| Formula | Symmetry | Method | Unit cell volume (hexagonal axes) [Å³] | Number of formula units Z |
|---|---|---|---|---|
| Zn2Ni3O8 | R-3m | r2SCAN+U | 384.9 | 3 |